{"compound": "rock-salt indium mononitride", "space_group": "Fm-3m", "system": "biaxially strained by -2.4% in the (110) plane", "method": "optB88-vdW", "minimum optical phonon frequency ω_min at the Γ point (imaginary modes negative) [1/cm]": 243.4}
{"compound": "InGaAlN3", "space_group": "P3m1", "method": "PBEsol", "minimum optical phonon frequency ω_min at the Γ point (imaginary modes negative) [1/cm]": 87.51}
{"compound": "Sc2InAl3N6", "space_group": "P-3m1", "system": "biaxially strained by +0.8% in the (0001) plane", "method": "r²SCAN", "minimum optical phonon frequency ω_min at the Γ point (imaginary modes negative) [1/cm]": 96.03, "average lattice thermal conductivity at 300 K [W/mK]": 10.01, "300 K lattice thermal conductivity (LTC) transverse to the c axis [W/mK]": 11.09, "c-axis lattice thermal conductivity at 300 K [W/mK]": 7.843, "lattice thermal conductivity (κxx + κyy + κzz)/3 at 300 K with one isotope per element [W/mK]": 10.01}
{"compound": "AgTaCl6", "space_group": "R-3", "system": "at 1.5 GPa", "method": "HSE06", "minimum optical phonon frequency ω_min at the Γ point (imaginary modes negative) [1/cm]": 42.79}
{"compound": "IrAgCu3", "space_group": "Cm", "method": "HSE06", "minimum optical phonon frequency ω_min at the Γ point (imaginary modes negative) [1/cm]": 46.06}
{"compound": "α-Al4SiC4", "system": "under uniaxial strain of +3% in the [1-100] direction", "method": "PBEsol", "minimum optical phonon frequency ω_min at the Γ point (imaginary modes negative) [1/cm]": 80.16}
{"compound": "Ge2NiF6", "space_group": "P-3", "method": "rVV10", "remark": "doubtful: the cell may not be fully relaxed", "minimum optical phonon frequency ω_min at the Γ point (imaginary modes negative) [1/cm]": -41.60}
{"compound": "W3Ta", "space_group": "Ama2", "method": "SevenNet-l3i5 (machine-learned potential)", "minimum optical phonon frequency ω_min at the Γ point (imaginary modes negative) [1/cm]": 82.55}
{"compound": "ordered Cd0.75Zn0.25Se", "space_group": "R3m", "system": "at 4 GPa", "method": "Stillinger-Weber (force field)", "minimum optical phonon frequency ω_min at the Γ point (imaginary modes negative) [1/cm]": 51.52}
{"compound": "ScGe (scandium monogermanide)", "space_group": "Cmcm", "system": "applied [001]–[100] shear of +1.5%", "method": "HSE06", "minimum optical phonon frequency ω_min at the Γ point (imaginary modes negative) [1/cm]": 115.7}
{"compound": "YNiCdSi2", "space_group": "I-4m2", "method": "HSE06", "minimum optical phonon frequency ω_min at the Γ point (imaginary modes negative) [1/cm]": 103.0}
{"compound": "TaPt", "space_group": "P4/nmm", "system": "-1.5% biaxial strain in the (100) plane", "method": "PET-OMat-S (machine-learned potential)", "minimum optical phonon frequency ω_min at the Γ point (imaginary modes negative) [1/cm]": 105.2}